DFT results

* junction between ZnO and Cd$_{0.25}$Zn$_{0.75}$O, coherently strained to (0001)-oriented ZnO: HSE06+SOC conduction band lineup (second layer measured from the first layer) -0.549 eV, theoretical bandgap of the first layer 2.472 eV, theoretical bandgap of the second layer 1.862 eV
* H$_{7}$Mg$_{2}$Sm (101) surface [P4$_{1}$2$_{1}$2], outermost layer 3 H, subsurface H, from the bulk band edges: r2SCAN (remark: 4f levels left out) surface electron affinity 2.8 eV
* BSbZr$_{2}$ [P6$_{3}$/mmc], spin-orbit: if heavy: the Boltzmann equation for a metal (r2SCAN, scaled by Ziman's formula, with PBEsol's spin-orbit correction) phonon-limited resistivity at 77 K from the Ziman formula (r2SCAN, including any spin-orbit correction) 3.91 micro-ohm cm
* C$_{10}$H$_{12}$Br$_{2}$O$_{4}$ [P2$_{1}$/c]: r2SCAN+rVV10 splitting of the top two valence bands 0.00 eV
* KRbNa2ZrTe4 [P2]: SevenNet-l3i5 (machine-learned potential) cell volume per atom 46 Å^3/atom
* non-crystalline indium tungsten zinc oxide (W/(In+W+Zn) = 0.18, Zn/(In+W+Zn) = 0.08): r2SCAN+rVV10 (remark: a learned potential made the glass) mass density 6.86 g/cm³
* KGaMo2O8 [C2/c]: r2SCAN m*$_{h}$,b 7.4 m0, effective hole mass along a direction tilted 14° from the normal to the a–b plane 11 m0, m* of holes at 14° from the a-axis 39 m0
* AgGaS$_{3}$Zn [I$\bar{4}$2d], neutral Ag-site vacancy, silver-rich environment: r2SCAN+rVV10 defect formation energy 1.0 eV
* AgF$_{11}$Ir$_{2}$ [I4/mcm]: r2SCAN electron mass m* in the basal (ab) plane 5.2 m0
* CaO$_{4}$Ru [I4$_{1}$/amd]: r2SCAN mean on-site interatomic force constant (IFC) for Ca 105 N/m, mean on-site interatomic force constant (IFC) for Ru 686 N/m, mean on-site interatomic force constant (IFC) for O 222 N/m
* K2TiO3 [Cmcm], Ba on K's site: r2SCAN with HSE06 band edges (remark: further charges may be stable) zero-phonon line for hole capture in charge state 0 4.19 eV, lattice relaxation energy for hole capture by the 0 charge state 0.96 eV, average phonon energy for hole capture in charge state 0 74 meV, Huang–Rhys factor S (lower bound, hole capture, q = 0) 13.1, classical activation energy for non-radiative capture of a hole by the defect with charge 0 2.71 eV, peak photon energy emitted if hole capture by the 0 charge state is radiative 3.23 eV
* C$_{4}$N$_{6}$Zn (001) surface [Pnma], outermost layer N (out of C$_{2}$N), subsurface 2 C (out of C$_{2}$N) and N, from the bulk band edges: HSE06 surface electron affinity 1.7 eV
* TiGeSb [P4/nmm]: r2SCAN mean interband ε″ (800–2500 nm) 16
* AuCo$_{2}$Sn$_{4}$ [R$\bar{3}$m], Cu substituting for Co, 1 in every 8 substituted: LDA N(E) within ~0.4 eV of E$_{F}$ 0.553 states/eV per atom
* AlCrS$_{3}$ [Pnma], evaluated at temperature T = 600 K: r2SCAN Λ$_{median}$ of heat-carrying phonons 47 nm, median speed of heat-carrying phonons 2.9 km/s, median relaxation time of heat-carrying phonons 15 ps
* Y2Co2In [Cmmm], (110) surface, ending in Y over Co: r2SCAN work function Φ 3.0 eV